crystal & space group & system & theory & surface ionization potential (IP) [eV] \\
\hline
Y3Sc2InN6 & Cmmm & (010) surface, 7.1 Å film & r2SCAN+D3(BJ)-ATM & 3.42 \\
LiBeN & P2$_1$/c & (001) face, 9.4 Å thick & r2SCAN meta-GGA & 5.08 \\